{"compound": "La3AgSnSe7", "space_group": "P6_3", "method": "DFT-r2SCAN", "Frohlich coupling (hole)": 1.3, "Frohlich coupling (electron)": 1.4}